DFT results

When GdPdSn [P-62m] is calculated with HISS, the computed band gap is 0.00 eV.

When HoPSe4 [No. 2] is calculated with r2SCAN+rVV10, the electron mass (at 9° from [110]) is 0.51 m_e, the electron mass (at 18° from [1−10]) is 0.62 m_e and the electron mass (at 18° from the normal to the ab plane) is 2.3 m_e.

In the lab, unstrained SiC (3C, F-43m) shows an electronic permittivity of 6.52. In the lab, unstrained SiC (6H, P63mc) shows a refractive index of 2.8 (at 400 nm). We ran PBEsol on 8H-silicon carbide (under uniaxial strain of +3% in the [1-100] direction) and found that its lowest optical phonon at the zone centre (negative if imaginary) is 107.5 cm⁻¹, its mean electronic relative permittivity is 7.236 and its long-wavelength refractive index (mean over directions) is 2.690.

When Cu6AmO8Cl [No. 225] is calculated with r2SCAN+U, the permittivity at 633 nm (ε1) is 7.0 and the permittivity at 633 nm (ε2) is 3.2.

We ran r2SCAN on La3Sn4Bi [I4/mcm] and found that its energy of formation is -0.85 eV/atom.

When Sr3ScCrO6 [No. 167] is calculated with r2SCAN+U, the field gradient Vzz (O) is 2.44 ×10²¹ V/m², the field gradient's asymmetry (O) is 0.36, the quadrupole coupling size (O) is 1.51 MHz and the highest NQR line (O) is 0.442 MHz.

We ran HSE06 with spin–orbit coupling on electrons in ordered AgIn0.5Ga0.5TeSe [No. 5] and found that its Seebeck coefficient at 600 K (doping 1e+18 per cm³) is -298 μV/K, its Seebeck coefficient at 600 K (doping 1e+19 per cm³) is -129 μV/K and its Seebeck coefficient at 600 K (doping 1e+20 per cm³) is -43 μV/K.

We ran r2SCAN with HSE06 band edges on a Ga vacancy in ordered Ga0.5Al0.5N [No. 26] (at the chemical potential limit most favorable to the defect) and found that its formation energy with Fermi level at valence band top (charge +3) is 5.37 eV, its formation energy with Fermi level at valence band top (charge -2) is 11.28 eV and its formation energy with Fermi level at valence band top (charge -3) is 14.33 eV.